Simulation summary

| Compound | Space group | Method | Average of the 4 shortest interatomic distances from the N site [angstrom] |
|---|---|---|---|
| Al<sub>3</sub>N<sub>2</sub>As | #8 | DFT (r2SCAN) | 1.998 |